First-principles data

| crystal | space group | method | remark | result |
|---|---|---|---|---|
| Zr$_3$Y$_4$O$_{12}$ | P-1, No. 2 | SevenNet-l3i5+D3(BJ) (machine-learned potential) | - | conventional cell volume 255.0 Å³; number of formula units Z 1 |
| Ag$_2$As$_2$S$_3$Te$_2$Se | Cm, No. 8 | LDA | - | conventional cell volume 451.2 Å³; number of atoms in the cell 20; volume per atom 22.56 Å³ |
| V$_3$TaTi$_2$C$_4$ | P-3m1, No. 164 | r2SCAN+rVV10 | - | conventional cell volume 115.5 Å³; number of formula units Z 1 |
| Sn2P2Se6 | P21/c | r2SCAN | - | conventional cell volume (20 atoms) 539.2 Å³ |
| WCu$_4$O$_5$ | Cm, No. 8 | r2SCAN | - | conventional cell volume 1050 Å³; number of atoms in the cell 80 |
| Rh$_2$Mn$_2$S$_5$ | P-4m2, No. 115 | r2SCAN+rVV10 | - | conventional cell volume 1293 Å³; number of formula units Z 8 |
| Cu2STe | R3m | HSE06 | doubtful: it relaxed to a cell whose proportions differ from the given one's by over 8% | conventional cell volume (hexagonal axes, 12 atoms) 248.2 Å³ |
| NbC8 | P6/mmm | r2SCAN | - | conventional cell volume (9 atoms) 84.42 Å³ |